r2SCAN+rVV10 shifted to the HSE06 gap gives C13H10N4O (space group P-1) a refractive index n (λ → ∞) of 1.83, an ε_∞ of 3.36, a n(589 nm) of 1.89, a Δn (long-wavelength limit) of 0.473, a birefringence Δn at 589 nm of 0.544 and a ν_d of 19. r2SCAN shifted to the HSE06 gap predicts that Ba3Cu2Fe2O5Se2 (space group I4/mmm) has a refractive index n (λ → ∞) of 2.47, an ε_∞ of 6.10, a n(589 nm) of 2.65, a Δn (long-wavelength limit) of 0.031, a birefringence Δn at 589 nm of 0.083 and a lowest photon energy with direct absorption coefficient α_dir ≥ 1 μm⁻¹ of 1.69 eV.